Calculated properties

In1 O3 Si1 (No. 162), In vacancy defect (VIn), optimal growth conditions for forming the defect by r2SCAN with HSE06 band edges -> formation energy with Fermi level at valence band top (charge +3) 5.68 eV, formation energy with Fermi level at valence band top (charge +2) 4.82 eV, formation energy with Fermi level at valence band top (charge 0) 6.04 eV, formation energy with Fermi level at valence band top (charge -1) 7.83 eV, formation energy with Fermi level at valence band top (charge -2) 9.96 eV, formation energy with Fermi level at valence band top (charge -3) 13.30 eV
Bi3 In5 S12 (No. 12), Sn incorporated on the Bi sublattice (SnBi), 4i site at (0.45, 0, 0.29), under the growth conditions most favorable for the defect by r2SCAN with HSE06 band edges -> formation energy with Fermi level at valence band top (charge +1) -0.29 eV, formation energy with Fermi level at valence band top (charge 0) 0.69 eV, formation energy with Fermi level at valence band top (charge -1) 1.41 eV